First-principles data

monoclinic YSbI6 in #5; r2SCAN+rVV10; exfoliation energy: 11.4 meV/Å²; exfoliation energy: 69 meV/atom; exfoliation energy from a better stacking: 11.8 meV/Å²